Ti2Fe2CoIrGa2 (No. 115); r2SCAN meta-GGA; states at the Fermi level 0.058 per eV per atom
gray As (R-3m); r²SCAN+D3(BJ); lowest optical phonon at the zone centre (negative if imaginary) 186.7 cm⁻¹
Zn3GaB6PO12 (No. 160); r2SCAN meta-GGA (remark: signs depend on the cell's orientation); Pockels coefficient (r33) 0.96 pm/V; Pockels coefficient (r22) 0.41 pm/V; Pockels coefficient (r51) -0.14 pm/V; Pockels coefficient (r13) -0.07 pm/V
Sr2AgIn6 (No. 12); r2SCAN meta-GGA; states at the Fermi level 0.34 per eV per atom
Cs2RbMg2Br7 (No. 139); r²SCAN+rVV10; field gradient Vzz (Cs) -0.53 ×10²¹ V/m²; field gradient's asymmetry (Cs) 0.00; quadrupole coupling size (Cs) 0.044 MHz; highest NQR line (Cs) 0.009 MHz; field gradient Vzz (Rb) 0.30 ×10²¹ V/m²; field gradient's asymmetry (Rb) 0.00
orthorhombic SnSe (No. 62); r²SCAN+rVV10; hole density of states mass 1.1 m_e; effective density of valence states at 300 K 2.7e+19 per cm³; distance to the next valence band 0.00 eV
Ru2Ga (No. 139); r2SCAN meta-GGA; unscreened plasma energy of free electrons 4.83 eV; least unscreened plasma energy over polarisations 4.27 eV; lowest plasmon 14.60 eV; sunlight absorbed by an opaque piece 37 %; daylight through a 10 nm film 13 %; width of hyperbolic range 0.00 eV
HoAgS2 (No. 92); r²SCAN shifted to the HSE06 gap; refractive index at 589 nm (across c) 2.71; refractive index at 589 nm (along c) 2.64
MgF2 (Pbcn), holes; r²SCAN + SOC (remark: The holes are so heavy that they may hop rather than move in bands, which the calculation assumes); Seebeck coefficient at 600 K (doping 1e+18 per cm³) 918 μV/K; Seebeck coefficient at 600 K (doping 1e+19 per cm³) 720 μV/K; Seebeck coefficient at 600 K (doping 1e+20 per cm³) 522 μV/K; Seebeck coefficient at 600 K (doping 1e+21 per cm³) 326 μV/K
Mn2CoGa (Imm2), (011) surface, ending in half a plane of Mn over Mn and Co; r2SCAN meta-GGA; work function 3.84 eV
SbAsO4 (No. 14); r2SCAN meta-GGA; energy above hull 74 meV/atom; cohesive energy 4.11 eV/atom; density 5.17 g/cm³; formation energy with spin-orbit coupling -1.308 eV/atom
LaGaTe2 (P21/m), at 300 K; r²SCAN+rVV10; frequency below which heat is carried in 100 nm grains (50%) 34 cm-1; frequency below which heat is carried in 100 nm grains (90%) 107 cm-1